Simulation summary

| crystal | symmetry | system | method | remark | result |
|---|---|---|---|---|---|
| monoclinic SrMn3P4O14 | No. 14 | - | r²SCAN+U | - | averaged Sr self-IFC 86 N/m; averaged Mn self-IFC 136 N/m; averaged P self-IFC 1016 N/m; averaged O self-IFC 351 N/m |
| tetragonal Al3Pt2 | No. 139 | on the lattice of Co2Al3 | DFT-r2SCAN | - | softest optical mode frequency at q = 0 (negative if unstable) 98.17 cm-1 |
| monoclinic ZnP2S6 | No. 15 | S-site N, site 8f at 0.15 0.44 0.58, in the growth that favours it most | r²SCAN with HSE06 band edges | further charges may be stable | defect formation energy E^f for a mid-gap Fermi level 1.12 eV |
| monoclinic ScNa2SbSeS3 | No. 6 | - | DFT-PBEsol | - | V/N 21.8 Å3/atom |
| monoclinic Pt8Pd2V | No. 12 | - | DFT-r2SCAN | - | bulk modulus 243 GPa |
| monoclinic PdNi5Na4 | No. 8 | - | DFT-r2SCAN | doubtful | bulk modulus 55 GPa |
| tetragonal SnPd12Sc3 | No. 123 | - | DFT-r2SCAN | - | Sn 5p electron count per atom (filled states) 2.4; band center ε_5p − EF of occupied Sn states -4.29 eV |
| ZnBeO2 | Pna21 | - | DFT-HSE06 | - | V/N 9.0 Å3/atom |